Simulation summary

| formula | space group | system | theory | remark | result | expt. |
|---|---|---|---|---|---|---|
| Zn₄Au₅Sc | P4/mmm, no. 123 | - | DFT-r2SCAN | - | width of the hyperbolic region 0.00 eV; mean imaginary part of the interband dielectric function from 800 to 2500 nm 40 | - |
| Nb₂Mg₂O₇ | C2/m, no. 12 | (110) surface plane, film thickness 10.4 Å | HSEsol | - | surface electron affinity (EA) 3.53 eV | - |
| TlMnUS3 | Cmcm | - | DFT-r2SCAN | - | Tl 6s orbital occupancy per atom 1.9; Tl 6s-band center vs. EF (occupied states) -5.71 eV; Tl 6p orbital occupancy per atom 0.8; Mn 3d orbital occupancy per atom 5.4; Mn 3d-band center vs. EF (occupied states) -3.39 eV; U 6d orbital occupancy per atom 2.2 | - |
| SnSc₃O | P4/mbm, no. 127 | - | DFT-r2SCAN | - | DOS at the Fermi level (SOC included) 0.60 per eV per atom | - |
| RhNi3Al4 | P4/mmm | - | DFT-r2SCAN | - | N(E) within ~0.4 eV of EF 0.457 states/eV per atom | - |
| amorphous Ta2O5 | - | interstitial Fe, mean over sites | DFT-HSE06 | this method failed its lab check; a learned potential made the glass; only 2 of 6 sites gave a value | effective correlation energy U for charge state +3 1.27 eV | - |
| Sn₂Ag₄La₃ | C2/m, no. 12 | - | DFT-r2SCAN | - | Im ε_inter at ħω = 3 eV 8.1; Im ε_inter at ħω = 5 eV 7.7 | - |
| Rh₄Sr₃As₄ | Pmmm, no. 47 | - | DFT-r2SCAN | - | 4d-projected local density of states at the Fermi level per eV per strontium atom 0.24; 4d-projected local density of states at the Fermi level per eV per rhodium atom 0.57; 4s-projected local density of states at the Fermi level per eV per arsenic atom 0.015; 4p-projected local density of states at the Fermi level per eV per arsenic atom 0.41 | - |
| RhIn2 | Fm-3m | - | DFT-PBEsol | - | Poisson's ratio (Hill) 0.367; longitudinal wave velocity of the polycrystalline aggregate 4.114 km/s; polycrystalline transverse sound velocity 1.884 km/s; elastic Debye temperature θD 230.2 K | - |
| Pu3Al | P4mm | +2.4% biaxial strain in the (001) plane | DFT-PBEsol | - | N(E) within ~0.4 eV of EF 2.573 states/eV per atom; largest on-site spin moment 3.665 Bohr magnetons; E(ε) − E(0) 6.778 meV atom⁻¹; average of the two in-plane principal stresses (tension taken as positive) 2.011 GPa | - |
| PbNa | I4₁/acd, no. 142 | - | r2SCAN shifted to the HSE06 gap | - | calculated onset–gap separation (E_onset − E_gap) 0.32 eV; direct absorption edge (α = 10 μm⁻¹) 0.78 eV; linear absorption coefficient (direct transitions, 589 nm) 80 per μm; maximum theoretical PV efficiency for a 0.5-micrometer-thick absorber (direct absorption only) 3.3 % | - |
| Mn₃MoB₄ | Pm, no. 6 | - | r2SCAN+DMFT at 600 K with a fixed double counting | - | share of the density of states projected onto magnetic ions at the poorer gap edge in dynamical mean-field theory (0 if there is no gap or a wide band sets it) 0.00 % | - |
| stannite SnHgCu₂Te₄ | - | - | r2SCAN+rVV10 | - | DOS at the Fermi level (SOC included) 0.03 per eV per atom | - |
| Sn₄NiSr | Cmcm, no. 63 | - | DFT-r2SCAN | - | calculated electronic band gap Eg with SOC included 0.00 eV | - |
| CuPt₂Ge | P4/mmm, no. 123 | - | DFT-r2SCAN | - | absolute value of the nuclear quadrupole coupling constant of germanium 16.6 MHz; highest Ge NQR frequency 2.77 MHz | - |
| K4In2Si8O21 | P21/c | - | r2SCAN+SOC | - | energy separation of the spin-split valence bands 0.00 meV; α (VB spin splitting) 0.00 eV Å; conduction-band spin splitting 0.00 meV; k-linear conduction-band spin-splitting coefficient 0.00 eV Å | - |
| PbSe | Cmcm | - | r2SCAN and r2SCAN+rVV10 | - | electronic part of the relative permittivity (εel) 15.2; RI 3.90; linear birefringence 0.912; below-bandgap Fresnel reflectance 0.350; electronic polarisability 11.2 Å³ per formula unit; maximum polar LO phonon wavenumber 171 cm⁻¹ | PbSe (Fm-3m): electronic permittivity = 22.9 (low temperature), refractive index = 4.59 (298 K, wavelengths above 3 um), zone-centre LO phonon = 135 cm⁻¹ (Raman scattering) |
| Pu₃O₈ | Cmcm, no. 63 | - | DFT-HSE06 | - | calculated minimum direct band gap 1.52 eV | - |
| MgCuLiF₆ | P4₂nm, no. 102 | - | r2SCAN shifted to the HSE06 gap | - | ordinary refractive index at 589 nm 1.61; refractive index nc at 589 nm 1.66 | - |
| ZnS | P3m1 | at 300 K | DFT-r2SCAN | - | frequency at 50% cumulative lattice thermal conductivity 62 cm⁻¹; frequency at 90% cumulative lattice thermal conductivity 108 cm⁻¹ | - |
| C₇H₁₃FeNO₉ | P1̄, no. 2 | - | r2SCAN+U+rVV10 | - | rigidity modulus 12.4 GPa; E 32.0 GPa; Poisson's ratio 0.30; density 1.95 g/cc; bulk modulus B 21.8 GPa; universal anisotropy index A^U 3.7 | - |
| Mn₂Ge | P6₃/mmc, no. 194 | FM state | DFT-PBEsol | - | total magnetic moment per atom 1.35 μB per atom | - |
| BaSr2CoF8 | P2/m | - | r2SCAN+U | - | ΔEf -3.69 eV/atom | - |
| Fe₄MoHf | F4̄3m, no. 216 | neutral molybdenum vacancy defect (VMo), 24-atom host supercell | DFT-PBEsol | - | mean radial displacement of the defect's first coordination shell (positive outward) -0.011 Å; displacement d_max of the most displaced host atom 0.195 Å | - |